1. KSb(PO4)2 (R-3, no. 148), V_P (q = 0), phosphorus-rich environment: DFT-r2SCAN formation energy without structural relaxation 15.76 eV, total moment difference (final − initial) 1 μ_B
2. VSe5 (Cmcm, no. 63), v_Se (q = 0), 8f position, fractional coordinates 0, 0.43, 0.65, selenium-rich environment: r2SCAN+rVV10 formation energy without structural relaxation 1.60 eV, total moment difference (final − initial) 0.9 μ_B
3. NiPdAs (P-62m, no. 189), V_Pd (q = 0), palladium-rich environment: DFT-r2SCAN formation energy without structural relaxation 0.40 eV, total moment difference (final − initial) 0.0 μ_B
4. MgAl2O4 spinel, V_Mg (q = 0), magnesium-rich environment: DFT-r2SCAN formation energy without structural relaxation 10.21 eV, total moment difference (final − initial) 2 μ_B
5. BaRuO4 (P2_1/c, no. 14), V_Ru (q = 0), ruthenium-rich environment: DFT-r2SCAN formation energy without structural relaxation 11.79 eV, total moment difference (final − initial) 2 μ_B
6. Pr2Ru2O7 (Fd-3m), neutral Ru vacancy, Ru-rich: DFT-r2SCAN formation energy without structural relaxation 6.56 eV
7. Ta3B2 (P4/mbm, no. 127), V_Ta (q = 0), 2a position, fractional coordinates 0, 0, 0, tantalum-rich environment: DFT-r2SCAN formation energy without structural relaxation 3.85 eV, total moment difference (final − initial) 0.0 μ_B
8. chalcopyrite In0.5Ga0.5P (I-42d, no. 122), V_Ga (q = 0), gallium-rich environment: DFT-r2SCAN (remark: ends as P on Ga's site beside a vacancy of P) formation energy without structural relaxation 4.87 eV, total moment difference (final − initial) 1 μ_B